DFT results

Q: What does r2SCAN give for monoclinic Cu<sub>2</sub>ZnSiSeS<sub>3</sub> [Cm]?
A: The heat of formation is -0.62 eV atom⁻¹.